DFT results

Q: What does r²SCAN give for IrCu4Zn3 (space group Immm)?
A: The Im ε_inter at ħω = 0.5 eV is 82, the Im ε_inter at ħω = 0.75 eV is 48, the Im ε_inter at ħω = 1 eV is 38, the Im ε_inter at ħω = 1.25 eV is 27, the Im ε_inter at ħω = 1.5 eV is 20 and the Im ε_inter at ħω = 2 eV is 18.

Task: estimate the r²SCAN result for SrCo2AsP (space group I4mm).
Answer: Im ε_inter at ħω = 0.5 eV 36, Im ε_inter at ħω = 0.75 eV 25, Im ε_inter at ħω = 1 eV 18, Im ε_inter at ħω = 1.25 eV 16, Im ε_inter at ħω = 1.5 eV 14 and Im ε_inter at ħω = 2 eV 12

Q: What does r²SCAN give for TiNb4Rh5 (space group P4/mmm)?
A: The Im ε_inter at ħω = 0.5 eV is 80, the Im ε_inter at ħω = 0.75 eV is 40, the Im ε_inter at ħω = 1 eV is 29, the Im ε_inter at ħω = 1.25 eV is 26, the Im ε_inter at ħω = 1.5 eV is 27 and the Im ε_inter at ħω = 2 eV is 34.

Task: estimate the r²SCAN result for HfTi4Mn (space group C2/m).
Answer: Im ε_inter at ħω = 0.5 eV 72, Im ε_inter at ħω = 0.75 eV 46, Im ε_inter at ħω = 1 eV 38, Im ε_inter at ħω = 1.25 eV 37, Im ε_inter at ħω = 1.5 eV 30 and Im ε_inter at ħω = 2 eV 28